We ran optB86b-vdW on CsCl-type MgPd [Pm-3m] and found that its calculated electronic band gap is 0.0 eV.

We ran PBEsol on TaNi3 [I4/mmm] (on the lattice of TaGa3) and found that its net magnetization is 0.0 μB per atom.

When Cs2PtI6 [Fm-3m] is calculated with r2SCAN+rVV10, the density is 5.58 g cm⁻³ and the E_coh is 2.79 eV/atom.

When KAg₂PS₄ [I-42m] is calculated with r2SCAN+rVV10, the pressure coefficient of the mean refractive index is 20.73 10⁻³ per GPa, the largest stress-optical coefficient is 39.64 per TPa, the maximum acousto-optic figure of merit M2 for longitudinal waves is 37 10⁻¹⁵ s³/kg and the Brillouin figure (n⁷p²/ρv)_max is 997.7 10⁻⁹ m² s/kg.

We ran LDA on HfTi₃H₈ [I4/mmm] and found that its atomic volume is 7 Å3/atom.

When TiNF [Pbcm] is calculated with r2SCAN+rVV10, the enthalpy of formation is -2.6 eV/atom.

We ran r2SCAN+rVV10 on TiMoN₂ [Imm2] (biaxially strained by -0.8% in the (001) plane) and found that its atomic volume is 10 Å3/atom.

We ran PBEsol on Li₃Sc₂V₂C [R-3m] and found that its atomic volume is 17 Å3/atom.

We ran r2SCAN+D3(BJ) on a freestanding sheet of BiSbTe₃ [R3m] (2-layer slab) and found that its cleaving energy is 0.3 J/m².

When In₂PSb(11-20) [R3m] (4.4 Å thick) is calculated with RPBE, the calculated lowest direct band-gap energy E_dir is 1.786 eV.

When Na₃Hg [P6₃/mmc] is calculated with r2SCAN+rVV10, the calculated electronic band gap is 0.0 eV.

When LiGaO2 [I41/amd] is calculated with WC, the calculated lowest direct band-gap energy E_dir is 3.415 eV. As measured, LiGaO2 (Pna21) has a band gap of 5.2 eV.